Calculated properties

r²SCAN run on Ag6Ga3Sr2 (R-3c, #167) finished: energy above hull (E_hull) = 15 meV per atom, cohesive energy of the solid = 2.95 eV/atom, N(EF) = 0.27 per eV per atom, γ_bare = 6.9 mJ/(mol K²), ρ_calc = 7.40 g/cc
r²SCAN run on KNaNbOF5 (P4/nmm) finished: heat capacity Cv at 50 K = 54.0 J/(mol K), heat capacity Cv at 100 K = 111.6 J/(mol K), heat capacity Cv at 200 K = 166.5 J/(mol K), heat capacity Cv at 298 K = 190.8 J/(mol K), heat capacity Cv at 600 K = 213.3 J/(mol K), heat capacity Cv at 1000 K = 220.5 J/(mol K)